DFT results

According to DFT-r2SCAN, Ru5V6Nb (#65) has a plasma frequency of 4.30 eV, a rms Fermi velocity of 3.15 ×10⁵ m/s, a resistivity times mean free path of 9.42 ×10⁻¹⁶ Ω m², a lowest plasma frequency of 4.12 eV, a highest plasma frequency of 4.41 eV and a resistivity times mean free path along best axis of 8.98 ×10⁻¹⁶ Ω m².

At the DFT-r2SCAN level, Ca6Sr5Ba (#71) shows a plasma frequency of 2.57 eV, a rms Fermi velocity of 3.45 ×10⁵ m/s, a resistivity times mean free path of 28.4 ×10⁻¹⁶ Ω m², a lowest plasma frequency of 2.41 eV, a highest plasma frequency of 2.68 eV and a resistivity times mean free path along best axis of 26.9 ×10⁻¹⁶ Ω m².

At the r2SCAN+U level, URb5O5 (#12) shows a plasma frequency of 1.44 eV, a rms Fermi velocity of 4.35 ×10⁵ m/s, a resistivity times mean free path of 106 ×10⁻¹⁶ Ω m², a lowest plasma frequency of 0.06 eV, a highest plasma frequency of 2.08 eV and a resistivity times mean free path along best axis of 53.0 ×10⁻¹⁶ Ω m².

At the DFT-r2SCAN level, IrZrSr2O6 (#14) shows a plasma frequency of 1.91 eV, a rms Fermi velocity of 2.28 ×10⁵ m/s, a resistivity times mean free path of 32.6 ×10⁻¹⁶ Ω m², a lowest plasma frequency of 1.86 eV, a highest plasma frequency of 1.98 eV and a resistivity times mean free path along best axis of 30.5 ×10⁻¹⁶ Ω m².

At the DFT-r2SCAN level, CuNiBa2P2 (#187) shows a plasma frequency of 3.07 eV, a rms Fermi velocity of 5.33 ×10⁵ m/s, a resistivity times mean free path of 29.2 ×10⁻¹⁶ Ω m², a lowest plasma frequency of 0.26 eV, a highest plasma frequency of 3.76 eV and a resistivity times mean free path along best axis of 19.6 ×10⁻¹⁶ Ω m².

According to DFT-r2SCAN, AlTaTiC (#187) has a plasma frequency of 3.37 eV, a rms Fermi velocity of 4.37 ×10⁵ m/s, a resistivity times mean free path of 20.5 ×10⁻¹⁶ Ω m², a lowest plasma frequency of 2.67 eV, a highest plasma frequency of 3.68 eV and a resistivity times mean free path along best axis of 19.2 ×10⁻¹⁶ Ω m².

According to DFT-r2SCAN, GaAg3Pd6 (#11) has a plasma frequency of 3.96 eV, a rms Fermi velocity of 4.51 ×10⁵ m/s, a resistivity times mean free path of 16.6 ×10⁻¹⁶ Ω m², a lowest plasma frequency of 3.66 eV, a highest plasma frequency of 4.23 eV and a resistivity times mean free path along best axis of 15.2 ×10⁻¹⁶ Ω m².

According to DFT-r2SCAN, Zr3TcZn2 (P4/mmm) has a plasma frequency of 3.38 eV, a rms Fermi velocity of 3.79 ×10⁵ m/s, a resistivity times mean free path of 17.5 ×10⁻¹⁶ Ω m², a lowest plasma frequency of 2.19 eV, a highest plasma frequency of 3.83 eV and a resistivity times mean free path along best axis of 13.9 ×10⁻¹⁶ Ω m².